With DD-RSH-CAM, we obtain for a substitutional Sn impurity at the Te site in α-tellurium dioxide [P4₁2₁2] (remark: further charges may be stable) a (2-/0) level relative to the valence band maximum of 2.76 eV and a (2-/0) level's depth below the conduction band minimum of 2.18 eV.
Calculations on a Se interstitial in roterbärite (BiCuPdSe₃) with r2SCAN with HSE06 band edges yield a (0/1+) level relative to the valence band maximum of 0.44 eV and a (0/1+) level's depth below the conduction band minimum of 0.56 eV.
With r2SCAN+rVV10 with HSE06 band edges, we obtain for a substitutional F impurity at the Se site in Mg₂HgZnSe₄ (magnesium mercury zinc selenide) [I4̄2m] (remark: further charges may be stable) a (1-/1+) level relative to the valence band maximum of 1.71 eV and a (1-/1+) level's depth below the conduction band minimum of 0.42 eV.
With r2SCAN with HSE06 band edges, we obtain for a W interstitial in ScWN₃ (scandium tungsten nitride) [R3c] (remark: further charges may be stable) a (4+/6+) level relative to the valence band maximum of 1.65 eV, a (4+/6+) level's depth below the conduction band minimum of 0.79 eV, a (3+/4+) level relative to the valence band maximum of 2.40 eV, a (3+/4+) level's depth below the conduction band minimum of 0.04 eV, a (2+/3+) level relative to the valence band maximum of 2.42 eV and a (2+/3+) level's depth below the conduction band minimum of 0.02 eV.
Calculations on a Br-site vacancy in SrThBr₆ (strontium thorium bromide) [Pmma] (crystallographic site 2f, (x, y, z) = (0.25, 0.5, 0.05)) with DD-RSH-CAM (remark: further charges may be stable) yield a (0/1+) level relative to the valence band maximum of 4.32 eV and a (0/1+) level's depth below the conduction band minimum of 0.52 eV.
With hybrid DFT (HSE06), we obtain for a substitutional Zr impurity at the Y site in O₇S₃Si₂Y₄ [I4₁/amd] (on the 16g position, fractional coordinates 0.17, 0.42, 0.88) (remark: further charges may be stable) a (0/1+) level relative to the valence band maximum of 2.74 eV, a (0/1+) level's depth below the conduction band minimum of 0.79 eV, a (1-/0) level relative to the valence band maximum of 3.32 eV and a (1-/0) level's depth below the conduction band minimum of 0.21 eV.
Calculations on an interstitial As atom in B-tantalum pentoxide [C2/c] with r2SCAN with HSE06 band edges (remark: further charges may be stable) yield a (3+/5+) level relative to the valence band maximum of 2.68 eV, a (3+/5+) level's depth below the conduction band minimum of 2.02 eV, a (1-/3+) level relative to the valence band maximum of 3.60 eV and a (1-/3+) level's depth below the conduction band minimum of 1.09 eV.
Calculations on an interstitial Ta atom in zinc telluride [F4̄3m] with DD-RSH-CAM yield a (1+/2+) level relative to the valence band maximum of 1.66 eV, a (1+/2+) level's depth below the conduction band minimum of 1.14 eV, a (0/1+) level relative to the valence band maximum of 2.20 eV, a (0/1+) level's depth below the conduction band minimum of 0.60 eV, a (1-/0) level relative to the valence band maximum of 2.68 eV and a (1-/0) level's depth below the conduction band minimum of 0.13 eV.
Calculations on a Hg-site vacancy in HgCd₂S₃ (mercury cadmium sulfide) [Cmc2₁] with hybrid DFT (HSE06) (remark: further charges may be stable) yield a (2+/4+) level relative to the valence band maximum of 0.15 eV, a (2+/4+) level's depth below the conduction band minimum of 1.46 eV, a (0/2+) level relative to the valence band maximum of 0.71 eV, a (0/2+) level's depth below the conduction band minimum of 0.90 eV, a (2-/0) level relative to the valence band maximum of 0.84 eV and a (2-/0) level's depth below the conduction band minimum of 0.78 eV.
With hybrid DFT (HSE06), we obtain for a Hf interstitial in Ca₂Hf₇O₁₆ (calcium hafnium oxide) [R3̄] a (3+/4+) level relative to the valence band maximum of 3.47 eV, a (3+/4+) level's depth below the conduction band minimum of 2.50 eV, a (2+/3+) level relative to the valence band maximum of 3.97 eV, a (2+/3+) level's depth below the conduction band minimum of 2.01 eV, a (1+/2+) level relative to the valence band maximum of 4.43 eV and a (1+/2+) level's depth below the conduction band minimum of 1.54 eV.
With PBE0, we obtain for a pair made of an interstitial Li atom and a substitutional N impurity at the O site in monoclinic hafnium oxide [P2₁/c] (remark: N_O–Li_i(+5) may not be converged) a (3+/5+) level relative to the valence band maximum of 1.70 eV.
Calculations on a substitutional N impurity at the Se site in BaYAgSe₃ (barium yttrium silver selenide) [Cmcm] (4c site (0, 0.08, 0.25)) with DD-RSH-CAM (remark: further charges may be stable) yield a (1-/2+) level relative to the valence band maximum of 0.38 eV and a (1-/2+) level's depth below the conduction band minimum of 2.01 eV.